Q: What does PBEsol+DMFT at 600 K, paramagnetic give for Be2MnO3 in Pna21 (double counting: following, bands: pbesol, kelvin: 600)?
A: The computed energy gap of the paramagnetic state from dynamical mean-field theory is 4.9 eV, the largest long-lived local moment of the paramagnet along a single axis from dynamical mean-field theory is 4.82 μB and the largest DMFT instantaneous on-site magnetic moment (z component) is 4.84 μB.